First-principles data

r²SCAN+rVV10 run on AgRuS3 (space group Pnma) finished: volume of the conventional unit cell = 340.8 Å³, number of formula units Z = 4
r²SCAN50+SOC run on MgZn2CdS2Se2 (space group Pm) finished: volume of the conventional unit cell = 185.0 Å³, number of formula units Z = 1
SevenNet-0 (machine-learned potential) run on ordered Ga0.25Al0.75As (space group P-43m) finished: volume of the conventional unit cell = 188.6 Å³, number of atoms in the cell = 8
r2SCAN meta-GGA run on Ca5Si2N6 (space group Cm) finished: volume of the conventional unit cell = 367.4 Å³, number of formula units Z = 2
r²SCAN+rVV10 run on LuOF (space group P4/nmm) finished: volume of the conventional unit cell (Z = 2) = 76.86 Å³
DFT (PBEsol) run on Ag2CdSiO4 (space group I-4) finished: volume of the conventional unit cell (Z = 2) = 209.5 Å³
RPBE run on ZrWGe (space group Ima2) finished: volume of the conventional unit cell (Z = 4) = 216.2 Å³, volume per atom = 18.02 Å³
DFT (PBEsol) run on CsCl-type MgPd (space group Pm-3m) finished: volume of the conventional unit cell = 31.24 Å³, number of formula units Z = 1
r²SCAN+U+rVV10 run on Sr4Mn2NCl9 (space group P-421m) finished: volume of the conventional unit cell (64 atoms) = 1633 Å³
TPSS run on ordered Ge0.75Si0.25 (space group P-3m1) finished: volume of the conventional unit cell = 181.7 Å³, number of atoms in the cell = 8
r2SCAN meta-GGA run on Ti2AuC (space group P63/mmc) finished: volume of the conventional unit cell = 110.7 Å³, number of formula units Z = 2, volume per atom = 13.84 Å³
rev-vdW-DF2 run on Ta3C (space group Immm) finished: volume of the conventional unit cell (Z = 2) = 121.1 Å³
MACE-MPA-0 (machine-learned potential) run on SrCa2PbO (space group P4/mmm) finished: volume of the conventional unit cell = 125.5 Å³, number of formula units Z = 1
r²SCAN+U run on LuGa8V7O24 (space group P-3m1) finished: volume of the conventional unit cell (Z = 1) = 420.8 Å³
DFT (PBE) run on Lu3O4I (space group R-3m) finished: volume of the conventional unit cell (hexagonal axes, 24 atoms) = 403.9 Å³
HSE06 hybrid DFT run on TaVCo2Sb2 (space group P-4m2) finished: volume of the conventional unit cell = 102.2 Å³, number of formula units Z = 1
r2SCAN meta-GGA run on GdZrO4 (space group P-1) finished: volume of the conventional unit cell (Z = 12) = 933.1 Å³, volume per atom = 12.96 Å³
r²SCAN0 run on IrS2 (space group Pnma) finished: volume of the conventional unit cell = 394.1 Å³, number of formula units Z = 8
DFT (PBEsol) run on ordered Ga0.75Al0.25As0.75P0.25 (space group Amm2) finished: volume of the conventional unit cell = 353.2 Å³, number of atoms in the cell = 16
PET-OMat-S (machine-learned potential) run on MoCu8 (space group I4/mmm) finished: volume of the conventional unit cell = 223.6 Å³, number of formula units Z = 2
r2SCAN meta-GGA run on Ca12Sn3SiO4 (space group P4/mmm) finished: volume of the conventional unit cell = 441.9 Å³, number of formula units Z = 1, volume per atom = 22.09 Å³
PET-OMAD-S (machine-learned potential) run on Nb2CuAl (space group I4/mmm) (remark: doubtful: it relaxed to a cell whose proportions differ from the given one's by over 8%) finished: volume of the conventional unit cell (Z = 2) = 123.7 Å³
r²SCAN+rVV10 run on CuVCl3 (space group P-6c2) finished: volume of the conventional unit cell = 203.4 Å³, number of formula units Z = 2
DFT (PBE) run on Zr3TiFe8 (space group R3m) finished: volume of the conventional unit cell (hexagonal axes) = 506.9 Å³, number of formula units Z = 3